Computed values

compound	space group	system	functional	mean-field Néel temperature T_N from HSE06 energy mapping [K]	Weiss temperature θ from exchange constants fitted to HSE06 spin-configuration energies [K]	magnon band width W$_{mag}$ (HSE06 fit to spin configurations) [meV]	spin-wave velocity (HSE06, total-energy mapping) [km s⁻¹]
CuNi$_{2}$O$_{3}$	Ama2	transition: Néel	HSE06 fit to orders	382	-308	196	41.0